Calculations on Cu3Hg2Ga3Ge4Te16 [P2] with hybrid DFT (HSE06) yield a unit cell volume of 861.0 Å³, a number of atoms in the cell of 28 and a volume per atom of 30.75 Å³.

With PET-OMat-S (machine-learned potential), we obtain for the barium platinum germanide BaPtGe [P2_13] a unit cell volume (12 atoms) of 323.6 Å³ and a volume per atom of 26.97 Å³.

With PBEsol+D3, we obtain for NaClF6 [R-3] a unit cell volume (hexagonal axes, Z = 3) of 297.0 Å³.

With MACE-MPA-0 (machine-learned potential), we obtain for the potassium lanthanum tin oxide KLaSn2O6 [I-42m] a unit cell volume of 272.9 Å³ and a number of atoms in the cell of 20.

With DFT (r2SCAN), we obtain for intermetallic IrPtBe2 [Fm-3m] a unit cell volume of 175.7 Å³ and a number of atoms in the cell of 16.

Calculations on the copper mercury tin sulfide Cu2HgSnS4 [Aem2] with SevenNet-l3i5 (machine-learned potential) yield a unit cell volume (32 atoms) of 708.9 Å³ and a volume per atom of 22.15 Å³.

With DFT (r2SCAN), we obtain for Ge2SeTe [Cm] a unit cell volume of 625.5 Å³, a number of formula units Z of 6 and a volume per atom of 26.06 Å³.

Calculations on the titanium tantalum germanide TiTa5Ge3 [R3] with PET-OMat-S (machine-learned potential) yield a unit cell volume (hexagonal axes, Z = 3) of 490.8 Å³.

With PET-MAD-S 1.6 (machine-learned potential), we obtain for intermetallic Y2PtAl [Amm2] a unit cell volume of 190.8 Å³ and a number of atoms in the cell of 8.

Calculations on the palladium bismuth aluminum bromide Pd3Bi2AlBr2 [I-4m2] with DFT (LDA) yield a unit cell volume (16 atoms) of 351.7 Å³.

Calculations on intermetallic Zr2Sn [Pnma] with PET-MAD-S 1.6 (machine-learned potential) yield a unit cell volume (12 atoms) of 269.0 Å³.

With DFT (r2SCAN), we obtain for intermetallic LaPdIn [P-62m] a unit cell volume of 217.6 Å³ and a number of atoms in the cell of 9.

With r2SCAN+U, we obtain for SrYPuO6 [P-31c] a unit cell volume (Z = 2) of 289.3 Å³.

Calculations on PbCdSn2Te4 [Pmmm] with PET-OMat-S (machine-learned potential) yield a unit cell volume (8 atoms) of 259.7 Å³ and a volume per atom of 32.46 Å³.

Calculations on WO2IBr [Cc] with r2SCAN+rVV10 yield a unit cell volume (20 atoms) of 465.8 Å³.

With MACE-MPA-0 (machine-learned potential), we obtain for the yttrium lutetium aluminum oxide YLuAl2O6 [P-3m1] a unit cell volume of 117.3 Å³ and a number of atoms in the cell of 10.

With r2SCAN+U, we obtain for the actinium manganese iridium oxide Ac2MnIrO8 [P-1] a unit cell volume (12 atoms) of 176.3 Å³.

With DFT (PBEsol), we obtain for the scandium lutetium aluminum selenide ScLuAl2Se6 [P2_1/c] a unit cell volume (20 atoms) of 453.0 Å³.

With r2SCAN+rVV10, we obtain for the cesium platinum phosphide CsPt2P2 [I4/mmm] a unit cell volume of 238.8 Å³ and a number of atoms in the cell of 10.

Calculations on CaMgAsCl [R-3m] with rev-vdW-DF2 yield a unit cell volume (hexagonal axes) of 586.8 Å³ and a number of formula units Z of 6.

With r2SCAN+SOC, we obtain for Al4BNP4 [R3m] a unit cell volume (hexagonal axes) of 497.1 Å³, a number of atoms in the cell of 30 and a volume per atom of 16.57 Å³.

Calculations on intermetallic Au5Cu [P4/mmm] with PET-MAD-S 1.6 (machine-learned potential) yield a unit cell volume (Z = 1) of 100.5 Å³.

With SevenNet-0 (machine-learned potential), we obtain for NaReS4 [I41/amd] (remark: doubtful: it relaxed to a cell whose proportions differ from the given one's by over 8%) a unit cell volume of 620.6 Å³ and a number of formula units Z of 4.

With r2SCAN+rVV10, we obtain for Cu3SF [P1] a unit cell volume (Z = 16) of 1070 Å³.

With DFT (PBEsol), we obtain for the platinum palladium cobalt silicide PtPd4CoSi3 [Pm] a unit cell volume (9 atoms) of 122.0 Å³.

With DFT (PBE), we obtain for half-Heusler HfRhAs a unit cell volume of 225.4 Å³ and a number of formula units Z of 4.

Calculations on Ti2MoNbRu4 [P4/mmm] with r2SCAN+D3(BJ) yield a unit cell volume of 117.3 Å³ and a number of atoms in the cell of 8.

Calculations on NbMo [Pm-3m] with DFT (PBE) yield a unit cell volume (2 atoms) of 33.73 Å³.

With PBE+D3, we obtain for SnGeO4 [P-42_1m] a unit cell volume of 136.0 Å³, a number of formula units Z of 2 and a volume per atom of 11.34 Å³.

Calculations on CoReS4 [Cmmm] with DFT (LDA) yield a unit cell volume of 191.6 Å³ and a number of atoms in the cell of 12.

With DFT (r2SCAN), we obtain for CuAlGe2N4 [Pc] a unit cell volume of 174.9 Å³, a number of formula units Z of 2 and a volume per atom of 10.93 Å³.

With DFT (r2SCAN), we obtain for Ca2PtP [Amm2] a unit cell volume (Z = 2) of 183.6 Å³ and a volume per atom of 22.95 Å³.